Crystal, Symmetry, Method, Theoretical absorption edge offset above Eg [eV], Lowest photon energy with direct absorption coefficient α_dir ≥ 10 μm⁻¹ [eV], "Linear absorption coefficient (direct transitions, 589 nm) [per μm]", Limiting efficiency of a 0.5-micrometre-thick solar cell based on the direct absorption spectrum [%]
AuSiAs, C2, r2SCAN shifted to the HSE06 gap, 0.36, 1.35, 25, 19.7